DFT results

At the WC level, AgCaSe₂ (space group P4/mmm, No. 123) shows a computed band gap Eg of 0.00 eV.
According to hybrid DFT (HSE06), GaBiSe₃ (space group P2₁/m, No. 11) has a computed band gap Eg of 0.98 eV.
According to hybrid DFT (HSE06), C2H18N8O8P2 (space group P-1) has a computed band gap Eg of 6.73 eV.
At the hybrid DFT (HSE06) level, PbTlPO₄ (space group P2₁/m, No. 11) shows a computed band gap Eg of 4.26 eV.
At the hybrid DFT (HSE06) level, InSb₃Se₆ (space group P2₁/m, No. 11) shows a computed band gap Eg of 0.65 eV.
According to DFT (r2SCAN), ordered In₀.₂₅Ga₀.₂₅Al₀.₅N (space group I4̄2m, No. 121) has a computed band gap Eg of 2.39 eV.
According to HSE12, In₂Po₅ (space group C2/m, No. 12) has a computed band gap Eg of 0.91 eV.
At the DD-RSH-CAM level, AlAsSiS (space group P3m1) shows a computed band gap Eg of 2.18 eV.